Computed values

Compound; Symmetry; System; Theory; Remark; Theoretical Eg [eV]; experimental value
B2PdW2; Immm; -; PBEsol; -; 0.0; -
LiNaSe; Pnma; -; HSE06; -; 3.5; -
In3S4Ta; I-43m; -; HSE06; -; 2.6; -
PdPtAg2; R-3m; -; r²SCAN+rVV10; -; 0.0; -
body-centered cubic Nb; -; -; vdW-DF-cx; -; 0.0; band gap = 0 eV (a metal, no gap)
Bi2Ga2MgSe; P6_3/mmc; -; HSE06; -; 0.0; -
GeC4F2; C2/m; no spin; r²SCAN+rVV10; -; 0.0; -
HfSi5N8; I-4; on the lattice of GeSi5N8; PBEsol; -; 3.4; -
w-InN; -; +3% (0001) biaxial strain; r2SCAN; doubtful: the gap is so narrow that the bands may be crossed or inverted; 0.0; unstrained InN (wurtzite, P63mc): band gap = 0.7 eV (298 K, approximate)
spinel Na2O4W; -; -; GW (G0W0@r²SCAN); -; 7.9; -
AgAlTe2; I-42d; -; PBEsol; -; 1.1; band gap = 2.27 eV (chalcopyrite, 300 K)
F3La; Pmmn; -; r2SCAN; -; 6.3; F3La (P-3c1): band gap = 9.7 eV
Mg2PoTe; R-3m; -; r²SCAN+rVV10; -; 0.6; -
Ge3N4; P31c; -; HSE06; -; 3.8; -
akimotoite (MgO3Si); -; -; PBE; -; 5.7; MgO3Si (enstatite, Pbca): band gap = 8.8 eV (300 K, normal-incidence specular reflectance)
CaFe2O6Pt; C2/c; -; HSE06; -; 3.1; -